DFT (r2SCAN) run on SrMg3SiN4 (112) surface [#88] finished: surface energy σ = 1.79 J/m2